DFT results

When Nb2 Pt1 Rh1 (space group No. 123) is calculated with r2SCAN, the Vzz(Nb) is 1.30 ×10²¹ V/m², the Nb quadrupolar coupling constant CQ (absolute value) is 10.1 MHz and the Nb NQR frequency ν_NQR (highest line) is 1.64 MHz.
We ran r2SCAN on Ba2 Ir1 O6 Pb1 (space group No. 12) and found that its Vzz(Ba) is 6.17 ×10²¹ V/m², its ηQ(Ba) is 0.92, its Ba quadrupolar coupling constant CQ (absolute value) is 35.2 MHz, its Ba NQR frequency ν_NQR (highest line) is 19.9 MHz and its ηQ(Pb) is 0.88.
When C11H16N4O (space group No. 2) is calculated with r²SCAN+rVV10, the Vzz(O) is -16.7 ×10²¹ V/m², the ηQ(O) is 0.93, the O quadrupolar coupling constant CQ (absolute value) is 10.3 MHz and the O NQR frequency ν_NQR (highest line) is 2.76 MHz.
When Al1 Ru4 Zr3 (space group No. 166) is calculated with r2SCAN, the Vzz(Al) is -0.11 ×10²¹ V/m², the ηQ(Al) is 0.00, the Al quadrupolar coupling constant CQ (absolute value) is 0.374 MHz and the Al NQR frequency ν_NQR (highest line) is 0.112 MHz.
We ran r2SCAN on Ag3 Al1 Ca1 (space group No. 194) and found that its Vzz(Ca) is -2.03 ×10²¹ V/m², its ηQ(Ca) is 0.00, its Ca quadrupolar coupling constant CQ (absolute value) is 2.01 MHz, its Ca NQR frequency ν_NQR (highest line) is 0.430 MHz, its Vzz(Ag) is -10.2 ×10²¹ V/m² and its ηQ(Ag) is 0.09.
When Au5 Cs6 I1 (space group No. 12) is calculated with r2SCAN, the Vzz(I) is -0.36 ×10²¹ V/m², the ηQ(I) is 0.11, the I quadrupolar coupling constant CQ (absolute value) is 6.01 MHz and the I NQR frequency ν_NQR (highest line) is 1.80 MHz.
We ran r²SCAN+U on F7 Mn1 Y1 (space group No. 14) and found that its Vzz(Y) is -6.00 ×10²¹ V/m², its ηQ(Y) is 0.31, its Vzz(Mn) is -0.67 ×10²¹ V/m², its ηQ(Mn) is 0.29, its Mn quadrupolar coupling constant CQ (absolute value) is 5.38 MHz and its Mn NQR frequency ν_NQR (highest line) is 1.59 MHz.
We ran r2SCAN on B3 La1 Mo1 (space group No. 11) and found that its Vzz(La) is -30.3 ×10²¹ V/m², its ηQ(La) is 0.23, its La quadrupolar coupling constant CQ (absolute value) is 151 MHz, its La NQR frequency ν_NQR (highest line) is 32.2 MHz, its Vzz(Mo) is -3.07 ×10²¹ V/m² and its ηQ(Mo) is 0.28.
We ran r²SCAN+rVV10 on F6 Hg3 S2 Te1 (space group No. 164) and found that its Vzz(Te) is 1.24 ×10²¹ V/m², its ηQ(Te) is 0.00, its Vzz(S) is -11.1 ×10²¹ V/m², its ηQ(S) is 0.00, its S quadrupolar coupling constant CQ (absolute value) is 18.6 MHz and its S NQR frequency ν_NQR (highest line) is 9.31 MHz.
We ran r²SCAN+rVV10 on Br8 La6 Te1 (space group No. 148) and found that its Vzz(La) is -4.54 ×10²¹ V/m², its ηQ(La) is 0.51, its La quadrupolar coupling constant CQ (absolute value) is 22.6 MHz, its La NQR frequency ν_NQR (highest line) is 4.72 MHz, its Vzz(Te) is -0.78 ×10²¹ V/m² and its ηQ(Te) is 0.00.
We ran r2SCAN on Ti4C2SbS (space group P-6m2) and found that its Vzz(S) is 1.93 ×10²¹ V/m², its ηQ(S) is 0.00, its S quadrupolar coupling constant CQ (absolute value) is 3.23 MHz and its S NQR frequency ν_NQR (highest line) is 1.62 MHz.
We ran r²SCAN+rVV10 on As2 La2 Sc1 (space group No. 127) and found that its Vzz(La) is -8.94 ×10²¹ V/m², its ηQ(La) is 0.85, its La quadrupolar coupling constant CQ (absolute value) is 44.5 MHz, its La NQR frequency ν_NQR (highest line) is 8.81 MHz, its Vzz(Sc) is -0.76 ×10²¹ V/m² and its ηQ(Sc) is 0.00.
When Fr3 H5 Mg1 (space group No. 140) is calculated with r²SCAN+rVV10, the Vzz(Mg) is -0.29 ×10²¹ V/m², the ηQ(Mg) is 0.00, the Mg quadrupolar coupling constant CQ (absolute value) is 1.42 MHz and the Mg NQR frequency ν_NQR (highest line) is 0.425 MHz.
We ran r2SCAN on Au1 In4 Pd2 Rh1 (space group No. 166) and found that its Vzz(Rh) is 0.81 ×10²¹ V/m², its ηQ(Rh) is 0.00, its Vzz(Pd) is 0.27 ×10²¹ V/m², its ηQ(Pd) is 0.00, its Pd quadrupolar coupling constant CQ (absolute value) is 4.33 MHz and its Pd NQR frequency ν_NQR (highest line) is 1.30 MHz.
When Ga1 Sn3 Sr1 (space group No. 12) is calculated with r2SCAN, the Vzz(Sr) is 1.77 ×10²¹ V/m², the ηQ(Sr) is 0.77, the Sr quadrupolar coupling constant CQ (absolute value) is 13.0 MHz, the Sr NQR frequency ν_NQR (highest line) is 2.06 MHz, the Vzz(Ga) is -4.07 ×10²¹ V/m² and the ηQ(Ga) is 0.20.
We ran r2SCAN on Ga1 Pd2 Sr2 (space group No. 43) and found that its Vzz(Sr) is -6.91 ×10²¹ V/m², its ηQ(Sr) is 0.82, its Sr quadrupolar coupling constant CQ (absolute value) is 51.0 MHz, its Sr NQR frequency ν_NQR (highest line) is 8.01 MHz, its Vzz(Pd) is -10.3 ×10²¹ V/m² and its ηQ(Pd) is 0.71.